[r2SCAN] WFe5B2 [I4/mcm], (110) slab: γ_surf = 2.2 J/m2
[r²SCAN+rVV10] ZnBe3Te4 [P-43m], (210) slab: γ_surf = 0.7 J/m2
[r²SCAN+rVV10] Mg5InAl9Te20 [P1], (211) slab: γ_surf = 0.5 J/m2
[HSE06] MoCr4 [I4/m], (100) slab, slab thickness = 6.5 Å (remark: doubtful: it includes the strain energy of another functional's geometry): γ_surf = 3.7 J/m2